DFT results

Compound; Functional; Ba 5p electron count per atom (filled states); Centre of gravity of the occupied Ba 5p states with respect to the top of the valence band [eV]; Sn 5s electron count per atom (filled states); Centre of gravity of the occupied Sn 5s states with respect to the top of the valence band [eV]; Sn 5p electron count per atom (filled states); Centre of gravity of the occupied Sn 5p states with respect to the top of the valence band [eV]
dolomite-type BaSn(BO₃)₂; r2SCAN meta-GGA; 5.9; -10.03; 0.6; -7.27; 1.0; -4.73